Calculated properties

Ca-Zn-Ga compound CaZnGa3 (space group #119) by DFT-r2SCAN -> unit cell volume 190.6 Å³, number of atoms in the cell 10
W2Nb2Ge3Si5 (space group #99) by DFT-PBEsol -> unit cell volume 173.4 Å³, number of formula units Z 1
stannite Cu2ZnGeSe4 (space group I-42m) by DFT-HSE06 -> unit cell volume 353.8 Å³, number of formula units Z 2
LiSbTe2 (space group C2) by DFT (LDA) -> unit cell volume (Z = 8) 879.7 Å³
Li4Sc2BiSbS8 (space group #2) by MACE-MPA-0 (machine-learned potential) -> unit cell volume (16 atoms) 315.2 Å³
Ti-V-Mo compound Ti4VMo (space group #38) by PET-OMat-S (machine-learned potential) -> unit cell volume (Z = 2) 194.7 Å³
Cs2BaCd2Se4 (space group C2/m) by PET-OMAD-S (machine-learned potential) -> unit cell volume 614.5 Å³, number of formula units Z 2
beta-Zn2P2O7 (space group C2/m) by SCAN+rVV10 -> unit cell volume 233.1 Å³, number of atoms in the cell 22
Cu(BF4)F2 (space group #12) by r²SCAN+rVV10 -> unit cell volume 360.3 Å³, number of atoms in the cell 32
Sr2AlIrS5 (space group Pnma) by DFT-r2SCAN -> unit cell volume 790.2 Å³, number of formula units Z 4, volume per atom 21.95 Å³
Ni-Cu-In compound NiCu5In2 (space group #123) by DFT-r2SCAN -> unit cell volume 108.7 Å³, number of atoms in the cell 8, volume per atom 13.59 Å³
tungsten vanadium sulfide WVS4 (space group #65) by DFT-PBE -> unit cell volume 217.6 Å³, number of atoms in the cell 12, volume per atom 18.14 Å³
La2ScAg (space group P4mm) by PET-OMAD-S (machine-learned potential) -> unit cell volume (4 atoms) 108.0 Å³
strontium metavanadate (space group #12) by DFT-r2SCAN -> unit cell volume (Z = 2) 235.8 Å³
magnesium calcium oxide MgCaO2 (space group #40) by MACE-MPA-0 (machine-learned potential) -> unit cell volume 497.9 Å³, number of formula units Z 8
Ba3NdRu2O9 (space group P63/m) by DFT-r2SCAN -> unit cell volume (Z = 2) 457.2 Å³